Computed values

SrPtGeO5 [C2/c] by r2SCAN shifted to the HSE06 gap => calculated excess of the optical onset over the energy gap 0.36 eV, direct absorption onset at α = 10 μm⁻¹ 3.82 eV, absorption coefficient at 589 nm from direct transitions 0.63 per μm, ideal solar cell efficiency for a 0.5 μm thick absorber with direct absorption only 17.4 %
Ba2NdBiO6 [C2/m], conduction electrons by r2SCAN + SOC => (S²σ/τ)_max at T = 300 K 5.9 ×10¹⁰ W/(m K² s), (S²σ/τ)_max at T = 600 K 20 ×10¹⁰ W/(m K² s), (S²σ/τ)_max at T = 900 K 37 ×10¹⁰ W/(m K² s)
Hf3Zr3AlSb2 [P-62m] by DFT (r2SCAN) => free-carrier plasma energy without interband screening 1.86 eV, unscreened plasma energy (minimum over polarisation directions) 1.26 eV, energy of the lowest-lying plasmon 16.97 eV, plasmonic quality factor −ε1/ε2 at 633 nm 0.02, absorptance averaged over the solar spectrum in the opaque limit 46 %, VLT (10 nm film) 24 %
LiRuF6 (01-12) surface [R-3], F-terminated, with 2 F beneath, from the bulk band edges by hybrid DFT (HSE06) => E_vac − E_CBM 6.95 eV